Computed values

At the r2SCAN meta-GGA level, Pt3 Sb1 (space group Cmmm, #65) shows a Drude plasma energy ħΩ_p of 4.09 eV, an rms electron group velocity at E<sub>F</sub> of 4.25 ×10⁵ m/s, a product of electrical resistivity ρ and carrier mean free path λ of 13.7 ×10⁻¹⁶ Ω m², a smallest intraband plasma frequency of 3.96 eV, a maximum Drude plasma frequency of 4.17 eV and a ρλ product along the best axis of 12.4 ×10⁻¹⁶ Ω m².
At the r2SCAN meta-GGA level, Ca2 Mg2 Zn15 (space group R-3m, #166) shows a Drude plasma energy ħΩ_p of 5.14 eV, an rms electron group velocity at E<sub>F</sub> of 7.35 ×10⁵ m/s, a product of electrical resistivity ρ and carrier mean free path λ of 14.6 ×10⁻¹⁶ Ω m², a smallest intraband plasma frequency of 4.88 eV, a maximum Drude plasma frequency of 5.26 eV and a ρλ product along the best axis of 14.2 ×10⁻¹⁶ Ω m².
At the r2SCAN meta-GGA level, Cu2 La2 Mg1 (space group P4/mbm, #127) shows a Drude plasma energy ħΩ_p of 3.27 eV, an rms electron group velocity at E<sub>F</sub> of 3.31 ×10⁵ m/s, a product of electrical resistivity ρ and carrier mean free path λ of 16.5 ×10⁻¹⁶ Ω m², a smallest intraband plasma frequency of 3.26 eV, a maximum Drude plasma frequency of 3.28 eV and a ρλ product along the best axis of 15.8 ×10⁻¹⁶ Ω m².
At the r2SCAN meta-GGA level, Al2 Au1 Mg8 (space group Immm, #71) shows a Drude plasma energy ħΩ_p of 5.17 eV, an rms electron group velocity at E<sub>F</sub> of 7.82 ×10⁵ m/s, a product of electrical resistivity ρ and carrier mean free path λ of 15.5 ×10⁻¹⁶ Ω m², a smallest intraband plasma frequency of 4.86 eV, a maximum Drude plasma frequency of 5.36 eV and a ρλ product along the best axis of 15.0 ×10⁻¹⁶ Ω m².
At the r2SCAN meta-GGA level, Ag1 In2 (space group I4<sub>1</sub>/amd, #141) shows a Drude plasma energy ħΩ_p of 7.09 eV, an rms electron group velocity at E<sub>F</sub> of 10.7 ×10⁵ m/s, a product of electrical resistivity ρ and carrier mean free path λ of 11.3 ×10⁻¹⁶ Ω m², a smallest intraband plasma frequency of 6.02 eV, a maximum Drude plasma frequency of 7.57 eV and a ρλ product along the best axis of 9.98 ×10⁻¹⁶ Ω m².
At the r2SCAN meta-GGA level, Au2 Ba6 Ir1 Pt1 (space group R3, #146) shows a Drude plasma energy ħΩ_p of 2.01 eV, an rms electron group velocity at E<sub>F</sub> of 2.94 ×10⁵ m/s, a product of electrical resistivity ρ and carrier mean free path λ of 39.2 ×10⁻¹⁶ Ω m², a smallest intraband plasma frequency of 1.96 eV, a maximum Drude plasma frequency of 2.11 eV and a ρλ product along the best axis of 38.9 ×10⁻¹⁶ Ω m².
According to r2SCAN meta-GGA, Al1 Ir2 Sr2 (space group C2/c, #15) has a Drude plasma energy ħΩ_p of 2.70 eV, an rms electron group velocity at E<sub>F</sub> of 4.02 ×10⁵ m/s, a product of electrical resistivity ρ and carrier mean free path λ of 28.5 ×10⁻¹⁶ Ω m², a smallest intraband plasma frequency of 2.32 eV, a maximum Drude plasma frequency of 3.02 eV and a ρλ product along the best axis of 25.6 ×10⁻¹⁶ Ω m².
According to r2SCAN meta-GGA, bcc iron has a Drude plasma energy ħΩ_p of 7.01 eV, an rms electron group velocity at E<sub>F</sub> of 5.52 ×10⁵ m/s, a product of electrical resistivity ρ and carrier mean free path λ of 6.55 ×10⁻¹⁶ Ω m² and a spin polarization of the current of 30 %. Experimentally, it has a plasma energy of 3.94 eV (from infrared Drude fit, optical).
At the r2SCAN meta-GGA level, Hf1 Sc3 Zr1 (space group C2/m, #12) shows a Drude plasma energy ħΩ_p of 2.53 eV, an rms electron group velocity at E<sub>F</sub> of 2.09 ×10⁵ m/s, a product of electrical resistivity ρ and carrier mean free path λ of 17.3 ×10⁻¹⁶ Ω m², a smallest intraband plasma frequency of 2.11 eV, a maximum Drude plasma frequency of 3.11 eV and a ρλ product along the best axis of 11.5 ×10⁻¹⁶ Ω m².
At the r2SCAN meta-GGA level, Sc4RhPd2In (space group R-3m) shows a Drude plasma energy ħΩ_p of 3.63 eV, an rms electron group velocity at E<sub>F</sub> of 4.53 ×10⁵ m/s, a product of electrical resistivity ρ and carrier mean free path λ of 18.4 ×10⁻¹⁶ Ω m², a smallest intraband plasma frequency of 3.47 eV, a maximum Drude plasma frequency of 3.71 eV and a ρλ product along the best axis of 17.8 ×10⁻¹⁶ Ω m².
At the r2SCAN meta-GGA level, Mg1 Si1 Y1 (space group Pnma, #62) shows a Drude plasma energy ħΩ_p of 2.90 eV, an rms electron group velocity at E<sub>F</sub> of 3.68 ×10⁵ m/s, a product of electrical resistivity ρ and carrier mean free path λ of 23.3 ×10⁻¹⁶ Ω m², a smallest intraband plasma frequency of 2.43 eV, a maximum Drude plasma frequency of 3.15 eV and a ρλ product along the best axis of 21.1 ×10⁻¹⁶ Ω m².
At the r2SCAN meta-GGA level, In2 Pt1 Zr6 (space group P-62m, #189) shows a Drude plasma energy ħΩ_p of 2.24 eV, an rms electron group velocity at E<sub>F</sub> of 2.21 ×10⁵ m/s, a product of electrical resistivity ρ and carrier mean free path λ of 24.0 ×10⁻¹⁶ Ω m², a smallest intraband plasma frequency of 1.68 eV, a maximum Drude plasma frequency of 3.07 eV and a ρλ product along the best axis of 14.9 ×10⁻¹⁶ Ω m².
According to r2SCAN meta-GGA, O1 P2 Sc6 (space group P2<sub>1</sub>/c, #14) has a Drude plasma energy ħΩ_p of 1.44 eV, an rms electron group velocity at E<sub>F</sub> of 1.34 ×10⁵ m/s, a product of electrical resistivity ρ and carrier mean free path λ of 34.6 ×10⁻¹⁶ Ω m², a smallest intraband plasma frequency of 1.33 eV, a maximum Drude plasma frequency of 1.53 eV and a ρλ product along the best axis of 29.9 ×10⁻¹⁶ Ω m².
At the r2SCAN meta-GGA level, Hf2 Mn1 (space group Cmcm, #63) shows a Drude plasma energy ħΩ_p of 3.36 eV, an rms electron group velocity at E<sub>F</sub> of 3.80 ×10⁵ m/s, a product of electrical resistivity ρ and carrier mean free path λ of 17.8 ×10⁻¹⁶ Ω m², a smallest intraband plasma frequency of 2.69 eV, a maximum Drude plasma frequency of 3.81 eV and a ρλ product along the best axis of 14.7 ×10⁻¹⁶ Ω m².
According to r2SCAN meta-GGA, B3 Ir4 Zn1 (space group Pmmm, #47) has a Drude plasma energy ħΩ_p of 5.35 eV, an rms electron group velocity at E<sub>F</sub> of 6.76 ×10⁵ m/s, a product of electrical resistivity ρ and carrier mean free path λ of 12.4 ×10⁻¹⁶ Ω m², a smallest intraband plasma frequency of 3.69 eV, a maximum Drude plasma frequency of 6.39 eV and a ρλ product along the best axis of 8.81 ×10⁻¹⁶ Ω m².
According to r2SCAN meta-GGA, ordered Pd<sub>3</sub>Ga<sub>0.75</sub>Al<sub>0.25</sub> (space group P4/mmm, #123) has a Drude plasma energy ħΩ_p of 4.59 eV, an rms electron group velocity at E<sub>F</sub> of 3.85 ×10⁵ m/s, a product of electrical resistivity ρ and carrier mean free path λ of 10.4 ×10⁻¹⁶ Ω m², a smallest intraband plasma frequency of 4.20 eV, a maximum Drude plasma frequency of 4.77 eV and a ρλ product along the best axis of 9.83 ×10⁻¹⁶ Ω m².
According to r2SCAN meta-GGA, Au8 Cu2 Pt1 (space group C2/m, #12) has a Drude plasma energy ħΩ_p of 7.09 eV, an rms electron group velocity at E<sub>F</sub> of 10.2 ×10⁵ m/s, a product of electrical resistivity ρ and carrier mean free path λ of 10.3 ×10⁻¹⁶ Ω m², a smallest intraband plasma frequency of 6.98 eV, a maximum Drude plasma frequency of 7.18 eV and a ρλ product along the best axis of 10.1 ×10⁻¹⁶ Ω m².
At the r2SCAN meta-GGA level, TiMn2GaC2 (space group P63/mmc) shows a Drude plasma energy ħΩ_p of 3.10 eV, an rms electron group velocity at E<sub>F</sub> of 3.08 ×10⁵ m/s, a product of electrical resistivity ρ and carrier mean free path λ of 19.0 ×10⁻¹⁶ Ω m², a smallest intraband plasma frequency of 1.27 eV, a maximum Drude plasma frequency of 3.68 eV and a ρλ product along the best axis of 14.3 ×10⁻¹⁶ Ω m².
According to r2SCAN meta-GGA, As2 Co2 Rb1 (space group I4/mmm, #139) has a Drude plasma energy ħΩ_p of 3.09 eV, an rms electron group velocity at E<sub>F</sub> of 4.58 ×10⁵ m/s, a product of electrical resistivity ρ and carrier mean free path λ of 24.3 ×10⁻¹⁶ Ω m², a smallest intraband plasma frequency of 1.30 eV, a maximum Drude plasma frequency of 3.66 eV and a ρλ product along the best axis of 17.2 ×10⁻¹⁶ Ω m².
According to r2SCAN meta-GGA, Au1 B2 Nb4 S1 (space group P-6m2, #187) has a Drude plasma energy ħΩ_p of 3.85 eV, an rms electron group velocity at E<sub>F</sub> of 4.30 ×10⁵ m/s, a product of electrical resistivity ρ and carrier mean free path λ of 15.9 ×10⁻¹⁶ Ω m², a smallest intraband plasma frequency of 3.40 eV, a maximum Drude plasma frequency of 4.06 eV and a ρλ product along the best axis of 14.3 ×10⁻¹⁶ Ω m².
At the r2SCAN meta-GGA level, B2 TiOs (space group Pm-3m) shows a Drude plasma energy ħΩ_p of 4.22 eV, an rms electron group velocity at E<sub>F</sub> of 7.83 ×10⁵ m/s and a product of electrical resistivity ρ and carrier mean free path λ of 21.9 ×10⁻¹⁶ Ω m².
At the r2SCAN meta-GGA level, YScIn2 (space group Pmmm) shows a Drude plasma energy ħΩ_p of 3.55 eV, an rms electron group velocity at E<sub>F</sub> of 4.57 ×10⁵ m/s, a product of electrical resistivity ρ and carrier mean free path λ of 20.3 ×10⁻¹⁶ Ω m², a smallest intraband plasma frequency of 3.11 eV, a maximum Drude plasma frequency of 4.07 eV and a ρλ product along the best axis of 16.7 ×10⁻¹⁶ Ω m².
At the r2SCAN meta-GGA level, Pd8 Sc1 Ti2 (space group C2/m, #12) shows a Drude plasma energy ħΩ_p of 2.71 eV, an rms electron group velocity at E<sub>F</sub> of 2.81 ×10⁵ m/s, a product of electrical resistivity ρ and carrier mean free path λ of 20.4 ×10⁻¹⁶ Ω m², a smallest intraband plasma frequency of 2.28 eV, a maximum Drude plasma frequency of 2.94 eV and a ρλ product along the best axis of 17.5 ×10⁻¹⁶ Ω m².
At the r²SCAN+U level, Ni2 O8 Rh3 (space group C2/m, #12) shows a Drude plasma energy ħΩ_p of 1.20 eV, an rms electron group velocity at E<sub>F</sub> of 1.18 ×10⁵ m/s, a product of electrical resistivity ρ and carrier mean free path λ of 44.7 ×10⁻¹⁶ Ω m², a smallest intraband plasma frequency of 0.42 eV, a maximum Drude plasma frequency of 1.77 eV and a ρλ product along the best axis of 23.8 ×10⁻¹⁶ Ω m².
According to r2SCAN meta-GGA, B2 Co3 Sr1 (space group P6/mmm, #191) has a Drude plasma energy ħΩ_p of 3.20 eV, an rms electron group velocity at E<sub>F</sub> of 3.69 ×10⁵ m/s, a product of electrical resistivity ρ and carrier mean free path λ of 19.3 ×10⁻¹⁶ Ω m², a smallest intraband plasma frequency of 3.03 eV, a maximum Drude plasma frequency of 3.52 eV and a ρλ product along the best axis of 16.3 ×10⁻¹⁶ Ω m².
According to r2SCAN meta-GGA, Ba5 La1 Pd4 (space group C2/m, #12) has a Drude plasma energy ħΩ_p of 2.38 eV, an rms electron group velocity at E<sub>F</sub> of 3.95 ×10⁵ m/s, a product of electrical resistivity ρ and carrier mean free path λ of 36.3 ×10⁻¹⁶ Ω m², a smallest intraband plasma frequency of 2.31 eV, a maximum Drude plasma frequency of 2.46 eV and a ρλ product along the best axis of 33.6 ×10⁻¹⁶ Ω m².
According to r2SCAN meta-GGA, La2Ir3CuAs4 (space group P-4m2) has a Drude plasma energy ħΩ_p of 3.77 eV, an rms electron group velocity at E<sub>F</sub> of 4.71 ×10⁵ m/s, a product of electrical resistivity ρ and carrier mean free path λ of 17.4 ×10⁻¹⁶ Ω m², a smallest intraband plasma frequency of 2.39 eV, a maximum Drude plasma frequency of 4.30 eV and a ρλ product along the best axis of 13.4 ×10⁻¹⁶ Ω m².
At the r2SCAN meta-GGA level, Ca3RhN3 (space group P63/m) shows a Drude plasma energy ħΩ_p of 1.20 eV, an rms electron group velocity at E<sub>F</sub> of 1.24 ×10⁵ m/s, a product of electrical resistivity ρ and carrier mean free path λ of 45.7 ×10⁻¹⁶ Ω m², a smallest intraband plasma frequency of 0.85 eV, a maximum Drude plasma frequency of 1.70 eV and a ρλ product along the best axis of 23.0 ×10⁻¹⁶ Ω m².
At the r2SCAN meta-GGA level, C1 Pd1 Ti2 (space group R-3m, #166) shows a Drude plasma energy ħΩ_p of 3.81 eV, an rms electron group velocity at E<sub>F</sub> of 3.28 ×10⁵ m/s, a product of electrical resistivity ρ and carrier mean free path λ of 11.7 ×10⁻¹⁶ Ω m², a smallest intraband plasma frequency of 2.91 eV, a maximum Drude plasma frequency of 4.18 eV and a ρλ product along the best axis of 9.77 ×10⁻¹⁶ Ω m².
According to r2SCAN meta-GGA, TaMn4Ir (space group F-43m) has a Drude plasma energy ħΩ_p of 2.06 eV, an rms electron group velocity at E<sub>F</sub> of 1.95 ×10⁵ m/s and a product of electrical resistivity ρ and carrier mean free path λ of 24.6 ×10⁻¹⁶ Ω m².
At the r2SCAN meta-GGA level, In4 Pd2 Tm5 (space group Pbam, #55) shows a Drude plasma energy ħΩ_p of 3.03 eV, an rms electron group velocity at E<sub>F</sub> of 3.90 ×10⁵ m/s, a product of electrical resistivity ρ and carrier mean free path λ of 23.1 ×10⁻¹⁶ Ω m², a smallest intraband plasma frequency of 1.88 eV, a maximum Drude plasma frequency of 4.28 eV and a ρλ product along the best axis of 13.4 ×10⁻¹⁶ Ω m².
According to r2SCAN meta-GGA, Al4 Y3 (space group Immm, #71) has a Drude plasma energy ħΩ_p of 3.75 eV, an rms electron group velocity at E<sub>F</sub> of 5.09 ×10⁵ m/s, a product of electrical resistivity ρ and carrier mean free path λ of 18.7 ×10⁻¹⁶ Ω m², a smallest intraband plasma frequency of 2.53 eV, a maximum Drude plasma frequency of 4.97 eV and a ρλ product along the best axis of 11.5 ×10⁻¹⁶ Ω m².